{"compound": "Zr3TlS", "space_group": "Cmcm", "method": "r²SCAN", "unit-cell volume [Å³]": 424.8, "number of formula units Z": 4}
{"compound": "Sr3GdCoO6", "space_group": "#167", "method": "r2SCAN+U", "unit-cell volume (hexagonal axes, Z = 6) [Å³]": 918.1, "volume per atom [Å³]": 13.91}